| formula | symmetry | functional | result |
|---|---|---|---|
| NiPtAu | I4mm | DFT-r2SCAN | Ni-3d N(E_F) per eV per Ni atom 1.22; Pt-5d N(E_F) per eV per Pt atom 0.68; Au-5d N(E_F) per eV per Au atom 0.15 |
| Ba4Pd2Au | I-42d | DFT-r2SCAN | Ba-5d N(E_F) per eV per Ba atom 0.70; Pd-4d N(E_F) per eV per Pd atom 0.074; Au-5d N(E_F) per eV per Au atom 0.026 |
| Ni2Ru3Rh6 | P-1 | DFT-r2SCAN | Ni-3d N(E_F) per eV per Ni atom 1.21; Ru-4d N(E_F) per eV per Ru atom 1.11; Rh-4d N(E_F) per eV per Rh atom 1.05 |
| ZrTe2 | R-3m | r2SCAN+rVV10 | Zr-4d N(E_F) per eV per Zr atom 0.33; Te-5s N(E_F) per eV per Te atom 0.003; Te-5p N(E_F) per eV per Te atom 0.11 |
| Zr6GaP2 | P-62m | DFT-r2SCAN | Zr-4d N(E_F) per eV per Zr atom 0.34; Ga-4s N(E_F) per eV per Ga atom 0.005; Ga-4p N(E_F) per eV per Ga atom 0.050; P-3p N(E_F) per eV per P atom 0.033 |
| Ti3Cu2O | P4132 | DFT-r2SCAN | Ti-3d N(E_F) per eV per Ti atom 1.03; Cu-3d N(E_F) per eV per Cu atom 0.15; O-2p N(E_F) per eV per O atom 0.045 |
| Pd3Au4Zn2 | C2/m | DFT-r2SCAN | Pd-4d N(E_F) per eV per Pd atom 0.29; Au-5d N(E_F) per eV per Au atom 0.093; Zn-3d N(E_F) per eV per Zn atom 0.005 |
| Zn2In2Sn | P2/m | DFT-r2SCAN | Zn-3d N(E_F) per eV per Zn atom 0.009; In-5s N(E_F) per eV per In atom 0.13; In-5p N(E_F) per eV per In atom 0.35; Sn-5s N(E_F) per eV per Sn atom 0.073; Sn-5p N(E_F) per eV per Sn atom 0.45 |
| ZrNbP | Pnma | DFT-r2SCAN | Zr-4d N(E_F) per eV per Zr atom 0.58; Nb-4d N(E_F) per eV per Nb atom 0.57; P-3p N(E_F) per eV per P atom 0.086 |